DFT results

At the r2SCAN+rVV10 level, Ba8Sb6Sr (R-3) (at 300 kelvin) shows a median free path (heat carriers) of 33 nm, a median speed (heat carriers) of 1.7 km/s and a median lifetime (heat carriers) of 18 ps.
According to r2SCAN+rVV10, ordered In0.25Ga0.75Se (P6_3mc) (at 300 kelvin) has a median free path (heat carriers) of 78 nm, a median speed (heat carriers) of 1.8 km/s and a median lifetime (heat carriers) of 37 ps.
At the r2SCAN+rVV10 level, BiCa3Te (Cmce) (at 300 kelvin) shows a median free path (heat carriers) of 29 nm, a median speed (heat carriers) of 2.1 km/s and a median lifetime (heat carriers) of 13 ps.
At the r2SCAN+U level, MgNiO3 (R-3) (at 600 K) shows a median free path (heat carriers) of 25 nm, a median speed (heat carriers) of 4.4 km/s and a median lifetime (heat carriers) of 4.6 ps.
At the DFT-r2SCAN level, ordered LaGa0.5Al0.5O3 (C2/m) (at 300 kelvin) shows a median free path (heat carriers) of 9.9 nm, a median speed (heat carriers) of 3.2 km/s and a median lifetime (heat carriers) of 3.8 ps.
At the DFT-r2SCAN level, Ga4O8Sn (C2/m) (at 300 kelvin) shows a median free path (heat carriers) of 56 nm, a median speed (heat carriers) of 3.3 km/s and a median lifetime (heat carriers) of 16 ps.
At the r2SCAN+rVV10 level, BeCdTe2 (Pmc2_1) (at 600 kelvin) shows a median free path (heat carriers) of 47 nm, a median speed (heat carriers) of 1.8 km/s and a median lifetime (heat carriers) of 26 ps.
At the r2SCAN+rVV10 level, K2Te3 (Pnma) (at 300 kelvin) shows a median free path (heat carriers) of 12 nm, a median speed (heat carriers) of 1.5 km/s and a median lifetime (heat carriers) of 7.1 ps.
At the r2SCAN+rVV10 level, orthorhombic S2Si (at 600 kelvin) shows a median free path (heat carriers) of 13 nm, a median speed (heat carriers) of 6.5 km/s and a median lifetime (heat carriers) of 2.0 ps.
According to DFT-r2SCAN, B2O4Sr (P2_1/c) (at 600 kelvin) has a median free path (heat carriers) of 9.9 nm, a median speed (heat carriers) of 3.1 km/s and a median lifetime (heat carriers) of 3.8 ps.
According to DFT-r2SCAN, KNaO7P2Zn (P2_1/c) (at 300 kelvin) has a median free path (heat carriers) of 6.2 nm, a median speed (heat carriers) of 2.4 km/s and a median lifetime (heat carriers) of 2.6 ps.
According to DFT-r2SCAN, As2LaP (Pm) (at 600 kelvin) has a median free path (heat carriers) of 15 nm, a median speed (heat carriers) of 2.2 km/s and a median lifetime (heat carriers) of 6.2 ps.